{"formula": "NbVO3(OH)", "sg": "Cc", "xc": "r2SCAN+rVV10", "conventional cell volume [Å³]": 277.2, "number of atoms in the cell": 28}